Computed values

Task: estimate the r2SCAN+rVV10 result for NOF [P212121].
Answer: shear modulus 7 GPa and Young's modulus 16 GPa

Task: estimate the r2SCAN+rVV10 result for Zn<sub>5</sub>In<sub>2</sub>Te<sub>8</sub> [I-4m2].
Answer: shear modulus 21.1 GPa, Young's modulus 54.1 GPa, Poisson ratio 0.28, density 5.70 g/cm³, hydrostatic bulk modulus 41.5 GPa and universal anisotropy index 0.75

Task: estimate the DFT (r2SCAN) result for HfPtSi<sub>2</sub> [Cmcm].
Answer: shear modulus 79.1 GPa, Young's modulus 206 GPa, Poisson ratio 0.30, density 11.1 g/cm³, hydrostatic bulk modulus 172 GPa and universal anisotropy index 0.21

Task: estimate the DFT (r2SCAN) result for Nb<sub>3</sub>VS<sub>6</sub> [P6<sub>3</sub>22].
Answer: shear modulus 75 GPa and Young's modulus 180 GPa